YSc(AsO₄)₂ (I4̄m2, tetragonal), conduction electrons
functional: HSE06+SOC
Seebeck coefficient at 900 K (doping 1e+18 per cm³): -605 μV/K
Seebeck coefficient at 900 K (doping 1e+19 per cm³): -409 μV/K
Seebeck coefficient at 900 K (doping 1e+20 per cm³): -232 μV/K
Seebeck coefficient at 900 K (doping 1e+21 per cm³): -113 μV/K